Sr2GeP2 (P21/c) / r²SCAN+rVV10 / C44 29.2 GPa / C55 28.3 GPa / C66 34.8 GPa / C15 6.9 GPa / C25 -11.2 GPa / C35 10.5 GPa